Simulation summary

Crystal; Method; Mean linear thermal expansion coefficient at 300 K [10⁻⁶/K]; Mean Grüneisen parameter at 300 K; Heat capacity at constant pressure at 300 K [J/(mol K)]; Entropy at 298.15 K [J/(mol K)]
rocksalt ScAs; GGA-PBEsol; 10.37; 1.487; 47.22; 59.36